Simulation summary

HfPdAs (#189) was studied in r2SCAN, where its density equals 11.73 g/cm^3, its E$_{hull}$ (compound itself excluded from the hull) equals 111 meV/atom, its cohesive energy equals 5.27 eV/atom and its DOS at the Fermi level equals 0.55 per eV per atom.